Simulation summary

When SrSb4Te6I2 (space group C222_1, #20) is calculated with r2SCAN, the K0 is 12 GPa.
We ran r2SCAN+rVV10 on the Mössbauer hyperfine parameters of 119Sn in ZrSnS3 (space group P2_1/m, #11) and found that its Sn IS vs. CaSnO3 or SnO2 is 3.49 mm/s, its electric quadrupole splitting at the tin nucleus is -1.02 mm/s, its tin electric field gradient (Vzz) is 11.2 ×10²¹ V/m² and its ηQ(Sn) is 0.80.